Computed values

r2SCAN gives Cu₄ZrY₃ (P4/mmm) an energy above the convex hull of 41 meV atom⁻¹, an energy of cohesion of 4.39 eV atom⁻¹, an electronic density of states at the Fermi level N(EF) of 0.54 per eV per atom, a bare linear specific-heat coefficient γb of 10.24 mJ/(mol K²) and a density ρ of 6.40 g/cm^3.

PBEsol+DMFT gives AgPd₂Sb (P4/mmm) (remark: doubtful: differences from other cells or methods may come from unequal k-meshes, smearings or other settings) a Sommerfeld constant of 3.528 mJ/(mol K²).

r2SCAN predicts that ZrHf₂As (Cmcm) has an energy above the convex hull of 2 meV atom⁻¹, an energy of cohesion of 6.08 eV atom⁻¹, an electronic density of states at the Fermi level N(EF) of 0.56 per eV per atom, a bare linear specific-heat coefficient γb of 5.28 mJ/(mol K²), a density ρ of 10.67 g/cm^3 and a spin-orbit-corrected formation energy per atom of -0.757 eV atom⁻¹.

r2SCAN gives CuPt₂Mg₄ (R3̄m) an energy above the convex hull of 26 meV atom⁻¹, an energy of cohesion of 3.77 eV atom⁻¹, an electronic density of states at the Fermi level N(EF) of 0.35 per eV per atom, a bare linear specific-heat coefficient γb of 5.81 mJ/(mol K²), a density ρ of 7.58 g/cm^3 and a spin-orbit-corrected formation energy per atom of -0.585 eV atom⁻¹.

r2SCAN gives BaRh3In2 (P6/mmm) an energy above the convex hull of 10 meV atom⁻¹, an energy of cohesion of 4.29 eV atom⁻¹, an electronic density of states at the Fermi level N(EF) of 0.52 per eV per atom, a bare linear specific-heat coefficient γb of 7.32 mJ/(mol K²) and a density ρ of 8.90 g/cm^3.

r²SCAN+rVV10 gives CsEuAsS3 (P21/c) a heat capacity at 50 K and constant volume of 63.0 J/(mol K), a heat capacity at 100 K and constant volume of 101.4 J/(mol K), a heat capacity at 200 K and constant volume of 131.4 J/(mol K), a heat capacity at 298 K and constant volume of 140.4 J/(mol K), a heat capacity at 600 K and constant volume of 147.0 J/(mol K) and a heat capacity at 1000 K and constant volume of 148.8 J/(mol K).

r2SCAN predicts that Zr₃MgN (Pm3̄m) has a vibrational contribution to the entropy at 50 K of 10.5 J/(mol K), a vibrational contribution to the entropy at 100 K of 40.5 J/(mol K), a vibrational contribution to the entropy at 200 K of 96.0 J/(mol K), a vibrational contribution to the entropy at 298 K of 137.5 J/(mol K), a vibrational contribution to the entropy at 600 K of 218.5 J/(mol K) and a vibrational contribution to the entropy at 1000 K of 280.5 J/(mol K).

PET-OMAD-S (machine-learned potential) predicts that Al₂SrTe₄ (I422) has a wavenumber of the lowest-lying optical phonon at the Brillouin zone centre (negative if imaginary) of 37.18 1/cm, an average linear thermal expansion coefficient at 300 K of 17.77 ppm/K, an in-plane (⊥ c) coefficient of linear thermal expansion at 300 K of 19.55 ppm/K, a CTE ∥ c at 300 K of 14.21 ppm/K, a heat-capacity-weighted average of the mode Grüneisen parameters at 300 K of 1.115 and a Cp (300 K) of 168.21 J/(mol K).